DFT results

CdMgPSb3Si2 [P1, triclinic]
functional: DFT (PBEsol)
unit cell volume (8 atoms): 217.6 Å³

As6In7Sb [R3m, rhombohedral]
functional: r2SCAN meta-GGA
unit cell volume (hexagonal axes, 42 atoms): 1236 Å³

AgMg3 [P6_3/mmc, hexagonal]
functional: r2SCAN meta-GGA
unit cell volume: 158.4 Å³
number of atoms in the cell: 8
volume per atom: 19.80 Å³

CaIn2Se4 [Cccm, orthorhombic]
functional: r2SCAN+rVV10
unit cell volume: 765.2 Å³
number of atoms in the cell: 28

FeB2 [P6/mmm]
functional: MACE-MPA-0 (machine-learned potential)
unit cell volume (3 atoms): 21.23 Å³

GeLiNaSe4Zn [I-4, tetragonal]
functional: r2SCAN+rVV10
unit cell volume (16 atoms): 389.0 Å³

Co16Ge8SrTi7 [Fm-3m, cubic]
functional: r2SCAN meta-GGA
unit cell volume (128 atoms): 1618 Å³

NbTaMo4 [P3m1]
functional: optB86b-vdW
unit cell volume (6 atoms): 97.50 Å³
volume per atom: 16.25 Å³

PtRu [P4/mmm, tetragonal]
functional: DFT-LDA
unit cell volume (Z = 1): 27.66 Å³

Ge3N4Zn3 [P1, triclinic]
functional: r2SCAN meta-GGA
unit cell volume (Z = 8): 1033 Å³

cubic perovskite CoF3Rb
functional: optB88-vdW
unit cell volume (5 atoms): 70.60 Å³

Al4GaInN6 [P3m1, trigonal]
functional: PET-OMAD-S (machine-learned potential)
unit cell volume: 136.9 Å³
number of atoms in the cell: 12

CoCu11 [C2/m, monoclinic]
functional: DFT (PBEsol)
unit cell volume (24 atoms): 269.4 Å³
volume per atom: 11.23 Å³

Ge3MgRh4Sc2 [P-4m2, tetragonal]
functional: r2SCAN meta-GGA
unit cell volume (Z = 1): 169.0 Å³
volume per atom: 16.90 Å³

Co2P2SSe [P2_1, monoclinic]
functional: HSEsol
unit cell volume: 159.7 Å³
number of formula units Z: 2

BaSr5Zn6 [Cmmm, orthorhombic]
functional: r2SCAN meta-GGA
unit cell volume: 722.2 Å³
number of atoms in the cell: 24